First-principles data

Formula	Space group	Case	Method	Remark	Result
Bi3SbTe4Br4	Cm	-	MACE-MPA-0+D3(BJ) (machine-learned potential)	-	shear modulus (Hill average) 9.24 GPa; Young's modulus (Hill average) 24.01 GPa; highest zone-centre vibration of the computed cell 167.0 cm⁻¹; energy of mixing from SbTeBr and BiTeBr in the P21/m structure 0.369 meV/atom; Poisson's ratio (Hill average) 0.299
film of cubic HfN (100) on orthorhombic Si2CN4 (100)	-	-	r2SCAN+rVV10	-	shortest distance across 1.81 Å; interface dipole -2.34 eV
Na2H2S	I4/mmm	-	DFT (r2SCAN)	-	hole mass (in the ab plane) 4.1 m_e; hole mass (along c) 1.1 m_e
cubic BaF2 (111)/orthorhombic GeS (100)	-	-	r2SCAN+rVV10 with HSE06 band edges	-	valence offset (film less substrate) -4.24 eV; conduction offset (film less substrate) 2.90 eV
Mg3CdTi4N8	P1	-	DFT (r2SCAN)	-	formation energy -1.37 eV/atom
triclinic As1 Cl3 F2 Rb2	#2	-	hybrid DFT (HSE06)	-	calculated band gap 4.31 eV
triclinic S3 Si1 Tl2	#2	P_Si, at the defect's most favorable μ limit	r2SCAN+rVV10 with HSE06 band edges	-	formation energy with Fermi level at valence band top (charge +1) -0.63 eV; formation energy with Fermi level at valence band top (charge 0) 1.22 eV; formation energy with Fermi level at valence band top (charge -1) 2.21 eV
rhombohedral Ca3 Cu2 Ga7	#166	-	DFT (r2SCAN)	-	shear modulus 44.3 GPa; Young's modulus 109 GPa; Poisson ratio 0.23; density 5.52 g/cm³; hydrostatic bulk modulus 68.4 GPa; universal anisotropy index 0.06
monoclinic Ga2 In2 Sr3	#12	-	DFT (r2SCAN)	-	calculated band gap 0.00 eV
hexagonal Bi2 Sc6 W1	#189	-	DFT (r2SCAN)	-	states at Fermi level with spin-orbit coupling 0.35 per eV per atom
trigonal Ag1 Cd1 Cl3	#162	-	DFT (r2SCAN)	doubtful	hole mass (harmonic mean over directions) 1.500 m_e
orthorhombic Be3 Cd1 S3 Se1	#25	+1.5% uniaxial strain parallel to [100]	DFT-LDA	-	lowest optical phonon at the zone centre (negative if imaginary) 70.27 cm⁻¹